Formula	Space group	System	Theory	Remark	Result
TeSeI2	Cm	-	r²SCAN shifted to the HSE06 gap + spin-orbit coupling	-	computed absorption edge offset above Eg 0.39 eV; energy at which direct absorption first reaches 10 per micrometre 1.56 eV; α at 589 nm (direct transitions only) 33 per μm; ideal solar cell efficiency for a 0.5 μm thick absorber with direct absorption only 12.1 %
BaGaSn	P6_3/mmc	-	DFT-r2SCAN	-	mean ε2 over 800–2500 nm (interband only, no Drude term) 16
MnNbV	Amm2	-	DFT-r2SCAN	-	stiffness coefficient c44 75.3 GPa; stiffness coefficient c55 70.1 GPa; stiffness coefficient c66 84.6 GPa
MgNi3S4	P-43m	+3% shear strain between [001] and [110]	DFT-PBEsol	without LO-TO splitting	highest-frequency Γ mode without LO–TO splitting 462 cm⁻¹
KNdTe2	R-3m	-	r²SCAN+rVV10 and r²SCAN	-	Froehlich coupling parameter of the electron polaron 1.61; binding energy of the electron polaron 33 meV; polaronic electron mass 0.65 m₀; hole polaron coupling constant (Froehlich alpha) 1.58; hole polaron stabilization energy 32 meV; polaron effective mass mp* (holes) 0.67 m₀
Br8CePb2Tl	P2/m	-	DFT-HSE06	-	computed minimum direct band gap 3.85 eV
Rh3Se8 deposited on α-Ga2O3(0001)	-	-	DFT-r2SCAN	-	interface energy per unit area 1.44 J/m²
BaMgO2	P3_121	hole-type charge carriers	HSE06 + spin-orbit coupling	The holes are so heavy that they may hop rather than move in bands, which the calculation assumes	thermopower at 600 K for a doping level of 1e+18 cm⁻³ 832 μV/K; thermopower at 600 K for a doping level of 1e+19 cm⁻³ 633 μV/K; thermopower at 600 K for a doping level of 1e+20 cm⁻³ 435 μV/K; thermopower at 600 K for a doping level of 1e+21 cm⁻³ 237 μV/K
WC-type zirconium monosulfide	P-6m2	-	DFT-r2SCAN	-	magnetization M 0.00 Bohr magnetons per atom
F8Hg2Pu	I-4	-	r²SCAN+U	-	energy above the ground-state hull 35 meV atom⁻¹; mass density 7.97 g/cm^3
FeV2Te4	C2/m	-	DFT-r2SCAN	-	absolute local spin moment on Fe including SOC 3.30 μB; absolute local spin moment on V including SOC 2.17 μB; spin contribution to the total magnetic moment with SOC 7.99 μB per formula unit
CuK4O7Si2	P-1	-	DFT-r2SCAN	-	energy above the ground-state hull 13 meV atom⁻¹; cohesion energy 4.88 eV/atom; mass density 2.75 g/cm^3